| Compound | Symmetry | Method | Longitudinal sound velocity vl (polycrystalline average) [km s⁻¹] | S-wave velocity VS of the polycrystalline aggregate [km s⁻¹] | ΘD (elastic) [K] |
|---|---|---|---|---|---|
| Ti8GeSi7 | P-1 | r2SCAN, from the elastic constants | 7.96 | 4.73 | 630 |
| K₅CuO₄ | Cc, no. 9 | r2SCAN+U, from the elastic constants | 3.81 | 1.91 | 225 |